Calculated properties

r²SCAN predicts that diindium monoxide [Pbcm, #57] has a calculated band gap of 0.00 eV.
r2SCAN+rVV10 predicts that hcp Er(0001) grown on hexagonal AlN(0001)A (remark: this method failed a lab check: work of separation) has a work of separation of 3.56 J/m².